compound & symmetry & theory & remark & result \\
\hline
MoSnSe₄ & P2/m, monoclinic & rev-vdW-DF2 & - & unit cell volume 140.9 Å³; number of formula units Z 1; volume per atom 23.48 Å³ \\
ZnNiBaF₆ & P312, trigonal & DFT-r2SCAN & - & unit cell volume (9 atoms) 137.6 Å³; volume per atom 15.29 Å³ \\
Ba₂SiO₄ & P2₁/m, monoclinic & DFT (LDA) & - & unit cell volume 226.9 Å³; number of formula units Z 2 \\
Mn2FePb & F-43m & HSE03 & not the ground state & unit cell volume 299.2 Å³; number of atoms in the cell 16 \\
K2Mo9Se9 & P63/m & DFT-r2SCAN & - & unit cell volume 986.0 Å³; number of atoms in the cell 40 \\
PtMnAs & P4/nmm, tetragonal & DFT-r2SCAN & - & unit cell volume (Z = 2) 99.18 Å³; volume per atom 16.53 Å³ \\
AlRu₂Si₂ & P4/mmm, tetragonal & DFT-r2SCAN & - & unit cell volume 69.80 Å³; number of formula units Z 1 \\
CoTi & Cmcm, orthorhombic & PET-OMat-S (machine-learned potential) & - & unit cell volume 213.0 Å³; number of atoms in the cell 16 \\
Al₃Hf₂C₄ & P6₃/mmc, hexagonal & PET-OMAD-S (machine-learned potential) & - & unit cell volume (18 atoms) 209.4 Å³ \\
VGe₂ & P6₂22, hexagonal & DFT-r2SCAN & - & unit cell volume 130.0 Å³; number of formula units Z 3; volume per atom 14.44 Å³ \\
V3Mo2Sn & Cmmm & DFT-r2SCAN & - & unit cell volume (Z = 2) 182.0 Å³ \\
triclinic WO₃ & - & PET-MAD-S 1.6 (machine-learned potential) & - & unit cell volume (32 atoms) 432.2 Å³ \\